{"compound": "BaCoAuP", "space_group": "P4/nmm", "method": "DFT-r2SCAN", "net spin moment [μB per atom]": 0.18}
{"compound": "Y3Mn2C6", "space_group": "P63/m", "method": "DFT-r2SCAN", "formation energy per atom [eV per atom]": -0.36}
{"compound": "monoclinic Ba₃MgW₂O₉", "space_group": "No. 5", "method": "r2SCAN+U", "11 component of the elastic stiffness tensor in Voigt notation [GPa]": 249, "12 component of the elastic stiffness tensor in Voigt notation [GPa]": 84.9, "13 component of the elastic stiffness tensor in Voigt notation [GPa]": 85.9, "22 component of the elastic stiffness tensor in Voigt notation [GPa]": 258, "23 component of the elastic stiffness tensor in Voigt notation [GPa]": 84.5, "33 component of the elastic stiffness tensor in Voigt notation [GPa]": 251}
{"compound": "orthorhombic ZrZnInAl", "space_group": "No. 47", "system": "Au dopant on a Zn site, 1 out of 8", "method": "DFT-PBEsol", "substitution energy E_sub [eV]": -0.53}
{"compound": "orthorhombic calcium chromate (CaCrO₄)", "space_group": "No. 63", "method": "DFT-r2SCAN", "rate of change of the band gap with pressure [meV/GPa]": 9.5, "calculated dE_g/d ln V [eV]": -0.39, "calculated hydrostatic deformation potential of the lowest direct gap (dE/d ln V) [eV]": -0.61, "bulk modulus of elasticity [GPa]": 40.5, "observed": "CaCrO4 (I41/amd): bulk modulus 103.7 GPa"}
{"compound": "orthorhombic Cs₂PdPo₂", "space_group": "No. 71", "method": "DFT-HSE06", "calculated band gap [eV]": 0.81}
{"compound": "ZnTe (100) [F4̄3m]/La₄O₄Se₃ (100) [Amm2] interface", "method": "r2SCAN+rVV10", "W_sep [J/m^2]": 0.511, "closest atomic contact across the interface [Å]": 1.97, "interface dipole potential step ΔV [eV]": 1.38}
{"compound": "tetragonal TiPt₅As", "space_group": "No. 123", "method": "DFT-r2SCAN", "N(E_F) including spin-orbit coupling [per eV per atom]": 0.73}
{"compound": "MgNb2Ir2", "space_group": "P4/mbm", "method": "DFT-r2SCAN", "Nb–Ir nearest-neighbor distance [Å]": 2.67, "shortest Mg–Mg distance [Å]": 2.95}
{"compound": "monoclinic Mg₂VO₃(PO₄)", "space_group": "No. 8", "system": "temp. 300 K", "method": "DFT-r2SCAN", "cubic anharmonicity of the forces at classical thermal amplitudes as a percentage of the harmonic term": 13, "% of heat-carrying phonon scattering from 4ph processes": 15, "off-diagonal contribution to lattice thermal conductivity in percent": 19}
{"compound": "orthorhombic Sc₈Ru₂Au", "space_group": "No. 44", "method": "DFT-r2SCAN", "average QTAIM charge of Sc [e]": 1.30, "average QTAIM charge of Ru [e]": -3.60, "average QTAIM charge of Au [e]": -3.23}
{"compound": "tetragonal Zr₃P", "space_group": "No. 86", "system": "(100) surface plane", "method": "DFT-r2SCAN", "surface energy [J/m^2]": 1.96}
{"compound": "tetragonal Cs₂AsOF₅", "space_group": "No. 107", "method": "DFT-HSE06", "calculated smallest direct gap [eV]": 5.48, "calculated E_g (with SOC) [eV]": 5.42}
{"compound": "Ti3VRu8Ge4", "space_group": "Pm-3m", "method": "DFT-r2SCAN", "formation energy per atom [eV per atom]": -0.68}
{"compound": "tetragonal lithium calcium silicate (Li₂CaSiO₄)", "space_group": "No. 121", "method": "DFT-r2SCAN", "highest phonon frequency ω_max [1/cm]": 1003, "maximum longitudinal phonon frequency at the Gamma point [1/cm]": 1003, "phonon band center [1/cm]": 447, "T_D derived from the average phonon frequency [K]": 858, "largest phonon band gap [1/cm]": 198, "vibrational zero-point energy [meV/atom]": 83.2}
{"compound": "Cs3AgO2", "space_group": "Pnnm", "method": "r2SCAN+rVV10", "shear modulus μ [GPa]": 9.8, "Young's modulus of elasticity [GPa]": 26.1, "negative ratio of transverse to axial strain": 0.32, "crystal density [g/cm^3]": 5.32, "bulk modulus of elasticity [GPa]": 24.2, "universal anisotropy factor A_U": 1.7}